Calculated properties

Task: estimate the r²SCAN+rVV10 result for L10 MnPt(101) on hexagonal Re(0001).
Answer: W_sep 4.66 J/m2, minimum distance across the interface d_min 2.79 Å and contact potential difference Φ(MnPt) − Φ(Re) -0.08 eV

Q: What does r²SCAN+rVV10 give for cubic PrN(100) on cubic MgS(100)?
A: The W_sep is 1.34 J/m2, the minimum distance across the interface d_min is 2.52 Å and the interface dipole barrier is -1.82 eV.

Task: estimate the r²SCAN+rVV10 result for Pa-3 PtP2(100) on P4/nmm LaSF(001).
Answer: W_sep 1.46 J/m2, minimum distance across the interface d_min 2.60 Å and interface dipole barrier 1.00 eV

Task: estimate the r²SCAN+rVV10 result for orthorhombic SnS(100) on orthorhombic CuSbS₂(001).
Answer: W_sep 0.415 J/m2, minimum distance across the interface d_min 2.64 Å and interface dipole barrier -0.276 eV

Q: What does r²SCAN+rVV10 give for orthorhombic Zn₂SnO₄(010) [spinel (110)] on rock-salt MgO(100)?
A: The W_sep is 1.37 J/m2, the minimum distance across the interface d_min is 2.03 Å and the interface dipole barrier is 1.43 eV.

Q: What does r²SCAN+rVV10 give for rock-salt InTe(111) on tetragonal Pd₄S(001)?
A: The W_sep is 2.62 J/m2, the minimum distance across the interface d_min is 2.59 Å and the contact potential difference Φ(InTe) − Φ(Pd₄S) is -0.63 eV.

Q: What does r²SCAN+rVV10 give for cubic ZnSe(110) on rhombohedral RbLaO₂(10-14)?
A: The W_sep is 0.521 J/m2, the minimum distance across the interface d_min is 1.88 Å and the interface dipole barrier is 1.75 eV.

Q: What does r²SCAN+rVV10 give for CuZn(110) bonded to anti-CdI2-type Ta₂C(01−11)?
A: The W_sep is 3.07 J/m2, the work of adhesion Wad (at most 2γ_metal) is 3.07 J/m2, the contact angle (CA) is 25.9 deg and the interlayer distance at the interface is 2.13 Å.

Task: estimate the r²SCAN+rVV10 result for trigonal Si₃N₄(10-10) on trigonal BaMg₂P₂(0001).
Answer: W_sep 1.99 J/m2, minimum distance across the interface d_min 2.01 Å and interface dipole barrier 1.17 eV

Q: What does r²SCAN+rVV10 give for I4/mmm Gd2BiO2(001) on I4/mcm W2B(001)?
A: The W_sep is 3.73 J/m2, the minimum distance across the interface d_min is 2.90 Å and the contact potential difference Φ(Gd₂BiO₂) − Φ(W₂B) is -0.10 eV.

Task: estimate the r²SCAN+rVV10 result for cubic CsPbBr₃(100) on rock-salt MgO(100).
Answer: W_sep 0.393 J/m2, minimum distance across the interface d_min 2.96 Å and interface dipole barrier -0.117 eV

Task: estimate the r²SCAN+rVV10 result for orthorhombic PtGeSe(010) on cubic InAs(100).
Answer: W_sep 0.91 J/m2, minimum distance across the interface d_min 2.74 Å and interface dipole barrier 1.07 eV

Q: What does r²SCAN+rVV10 give for Pnna BiTaO4(010) on Pmc21 AlInN2(010) [wurtzite (10-10)]?
A: The W_sep is 1.16 J/m2, the minimum distance across the interface d_min is 2.21 Å and the interface dipole barrier is -1.05 eV.

Task: estimate the r²SCAN+rVV10 result for Fm-3m TiN(100) on Pa-3 PtP2(100) (remark: this method failed a lab check: work of separation).
Answer: W_sep 2.31 J/m2

Q: What does r²SCAN+rVV10 give for cubic AlAs(111)B on cubic AlP(111)A, coincidence cell 4?
A: The W_sep is 2.98 J/m2, the closest atomic contact across the interface is 2.35 Å and the interface dipole potential step is 0.50 eV.

Task: estimate the r²SCAN+rVV10 result for cubic HfW₂(111) on orthorhombic Ag₃Sn(100).
Answer: W_sep 3.68 J/m2, minimum distance across the interface d_min 2.88 Å and contact potential difference Φ(HfW₂) − Φ(Ag₃Sn) 0.66 eV

Q: What does r²SCAN+rVV10 give for two-layer SnSeS (remark: this method failed a lab check: work of separation)?
A: The work of separation W_sep is 0.253 J/m2.